Calculations on o-trizirconium tetranitride with strained cells' levels (r2SCAN, without spin-orbit coupling) yield a holes' deformation potential of 2.6 eV.

With r2SCAN shifted to the HSE06 gap, we obtain for Sr$_{2}$(CN$_{2}$)ICl (space group Cm) a refractive index at 589 nm (along b) of 1.76, a refractive index at 589 nm (at 23° from c) of 1.77 and a refractive index at 589 nm (at 17° from a) of 2.00.

With r2SCAN shifted to the HSE06 gap, we obtain for KGaS2 (space group C2/c) a refractive index at 589 nm (perpendicular to the ab plane) of 2.10, a refractive index at 589 nm (along b) of 2.12 and a refractive index at 589 nm (along a) of 2.12.

Calculations on the cerium cobalt chromium oxide CeCoCr$_{2}$O$_{8}$ (space group Cm) with r2SCAN+U yield an electron density of states mass of 4.4 m_e, an effective density of conduction states at 300 K of 2.4e+20 per cm³, a distance to the next conduction band of its spin of 0.10 eV, a distance to the conduction bottom of the other spin of 0.11 eV, a hole density of states mass of 32 m_e and an effective density of valence states at 300 K of 4.5e+21 per cm³.

Calculations on the lanthanum rhodium phosphide LaRh$_{2}$P$_{2}$ (space group I4/mmm) with DFT-r2SCAN yield a bulk modulus of 161 GPa.

Calculations on NiH$_{6}$I$_{2}$ (space group C2/m) with r2SCAN+rVV10 yield an electron density of states mass of 8.4 m_e, an effective density of conduction states at 300 K of 6.1e+20 per cm³, a distance to the next conduction band of 3.57 eV, a hole mass of 5.0 m_e, a hole density of states mass of 9.1 m_e and an effective density of valence states at 300 K of 6.9e+20 per cm³.

With r2SCAN+rVV10, we obtain for In$_{2}$Po$_{3}$ (space group Imm2) a states at the Fermi level of 0.015 per eV per atom.

Calculations on the lanthanum platinum phosphide La$_{2}$Pt$_{8}$P (space group Amm2) (uniaxial [100] strain of +0.8%) with PET-OMAD-S (machine-learned potential) yield an energy relative to the unstrained cell of 0.613 meV/atom and a uniaxial stress, positive in tension of 1.322 GPa.